First-principles data

When RbLiSeF6 (space group P312) is calculated with HSE06 hybrid DFT, the calculated minimum direct band gap is 5.83 eV and the calculated Eg^SOC is 5.61 eV.
We ran r2SCAN+rVV10 on a (001) slab of magnesium tetraboride (MgB4) (space group Pnma) and found that its surface formation energy is 2.66 J m⁻².
When AuCOBr (space group Pmmn) is calculated with HSE06+BSE, the lowest direct exciton binding energy is 1.735 eV, the first bright exciton energy EX is 2.741 eV and the refractive index at 589 nm including excitonic effects is 2.150.
When Ca2GeAs2 (space group P2_1/c) is calculated with r2SCAN meta-GGA, the effective electron mass at 9° to the c direction is 0.25 m_0, the electron effective mass me* along the b direction is 0.54 m_0 and the electron mass in a direction 9° away from the perpendicular to the b–c plane is 2.2 m_0.
When Fe4NiRh3 (space group I4/mmm) is calculated with r2SCAN + spin-orbit coupling, the orbital moment of Ni for c-axis magnetisation is 0.060 μ_B and the μ_orb of Ni (spins ∥ a) is 0.047 μ_B.
We ran DFT (PBEsol) on ZnAl2ZrN4 (space group Pm) and found that its θD^el is 569.8 K.
When C2H9BKN (space group P2_1/c) is calculated with r2SCAN+rVV10, the E_exfol is 10.6 meV/Å², the energy cost per atom of exfoliating a layer is 9 meV atom⁻¹, the IE (monolayer) is 4.67 eV and the electron affinity of the monolayer is 0.58 eV.
We ran r2SCAN meta-GGA on TiTaNb6 (space group Amm2) and found that its magnitude of the spin contribution to the titanium magnetic moment in the presence of SOC is 0.29 μ_B and its net spin moment μS from a spin-orbit calculation is 0.63 μB per formula unit.
We ran r2SCAN meta-GGA on Mg7Ag2Au2 (space group Imm2) and found that its Ag-4d N(EF) per eV per Ag atom is 0.021 and its Au-5d N(EF) per eV per Au atom is 0.031.
When a substitutional barium dopant (Ba_Ge) in germanium (Ge) is calculated with r2SCAN with HSE06 band edges (remark: further charges may be stable), the reorganisation energy λ for hole capture by a centre of charge -1 is 0.33 eV, the avg. phonon energy (h⁺ capture at q = -1) is 14 meV, the lower bound on the Huang–Rhys factor S for hole capture in charge state -1 is 23.9 and the classical energy barrier for hole capture by multiphonon emission at charge -1 is 0.03 eV.
We ran a dielectric-dependent hybrid + spin-orbit coupling on the interface of PbZrO3 with SrxPb1−xZrO3 (x = 0.5), (001) orientation, at the in-plane lattice constant of LaInO3 and found that its valence band lineup (PbZrO3 measured from Sr0.5Pb0.5ZrO3) is -0.0240 eV, its calculated Eg(PbZrO3) is 3.54 eV and its calculated Eg(Sr0.5Pb0.5ZrO3) is 4.33 eV.
We ran r2SCAN + spin-orbit coupling on BaAg2GeSe3S (space group P1) and found that its VB spin splitting is 0.00 meV, its conduction-band spin splitting Δc is 0.00 meV and its spin-splitting coefficient αCB is 0.09 eV Å.